Computed values

HSE06+SOC gives conduction electrons in Ba<sub>3</sub>Si<sub>2</sub>As<sub>4</sub> [C2/c] a max. power factor/τ (T = 300 K) of 8.7 ×10¹⁰ W/(m K² s), a max. power factor/τ (T = 600 K) of 24 ×10¹⁰ W/(m K² s) and a max. power factor/τ (T = 900 K) of 37 ×10¹⁰ W/(m K² s).
r2SCAN+SOC gives hole carriers in barium strontium sulfide BaSr<sub>5</sub>S<sub>6</sub> [C2/m] a highest power factor normalised by the relaxation time at 300 K with a Seebeck coefficient of magnitude no less than 100 microvolts per K of 11 ×10¹⁰ W/(m K² s).
HSE06+SOC gives conduction electrons in strontium cadmium arsenide Sr<sub>2</sub>CdAs<sub>2</sub> [Cmc2<sub>1</sub>] a highest power factor normalised by the relaxation time at 600 K with a Seebeck coefficient of magnitude no less than 100 microvolts per K of 3.9 ×10¹⁰ W/(m K² s) and a highest power factor normalised by the relaxation time at 900 K with a Seebeck coefficient of magnitude no less than 100 microvolts per K of 8.7 ×10¹⁰ W/(m K² s).
HSE06+SOC gives hole carriers in silver arsenide AgAs<sub>2</sub> [P2<sub>1</sub>/c] a max. power factor/τ (T = 300 K) of 20 ×10¹⁰ W/(m K² s), a max. power factor/τ (T = 600 K) of 51 ×10¹⁰ W/(m K² s) and a max. power factor/τ (T = 900 K) of 71 ×10¹⁰ W/(m K² s).
HSE06+SOC gives conduction electrons in Ga<sub>2</sub>Ba<sub>2</sub>SiO<sub>7</sub> [P2<sub>1</sub>] a max. power factor/τ (T = 300 K) of 2.7 ×10¹⁰ W/(m K² s), a max. power factor/τ (T = 600 K) of 7.3 ×10¹⁰ W/(m K² s) and a max. power factor/τ (T = 900 K) of 13 ×10¹⁰ W/(m K² s).
HSE06+SOC predicts that electrons in Ti3TeO8 [P1] has a max. power factor/τ (T = 300 K) of 12 ×10¹⁰ W/(m K² s), a max. power factor/τ (T = 600 K) of 17 ×10¹⁰ W/(m K² s) and a max. power factor/τ (T = 900 K) of 18 ×10¹⁰ W/(m K² s).
HSE06+SOC predicts that holes in Be(OH)2 [P212121] has a max. power factor/τ (T = 300 K) of 12 ×10¹⁰ W/(m K² s), a max. power factor/τ (T = 600 K) of 25 ×10¹⁰ W/(m K² s) and a max. power factor/τ (T = 900 K) of 28 ×10¹⁰ W/(m K² s).
r2SCAN+SOC predicts that electrons in chalcopyrite InGaP2 [I-42d] has a max. power factor/τ (T = 300 K) of 23 ×10¹⁰ W/(m K² s), a max. power factor/τ (T = 600 K) of 73 ×10¹⁰ W/(m K² s) and a max. power factor/τ (T = 900 K) of 130 ×10¹⁰ W/(m K² s).
HSE06+SOC gives holes in BPSe4 [I-4] a max. power factor/τ (T = 300 K) of 8.6 ×10¹⁰ W/(m K² s), a max. power factor/τ (T = 600 K) of 23 ×10¹⁰ W/(m K² s) and a max. power factor/τ (T = 900 K) of 35 ×10¹⁰ W/(m K² s).
HSE06+SOC predicts that holes in FeGa3 [P42/mnm] has a max. power factor/τ (T = 300 K) of 13 ×10¹⁰ W/(m K² s), a max. power factor/τ (T = 600 K) of 29 ×10¹⁰ W/(m K² s) and a max. power factor/τ (T = 900 K) of 41 ×10¹⁰ W/(m K² s).
r2SCAN+SOC gives hole carriers in HfSrTeO<sub>6</sub> [P-31c] a max. power factor/τ (T = 300 K) of 9.8 ×10¹⁰ W/(m K² s), a max. power factor/τ (T = 600 K) of 12 ×10¹⁰ W/(m K² s) and a max. power factor/τ (T = 900 K) of 12 ×10¹⁰ W/(m K² s).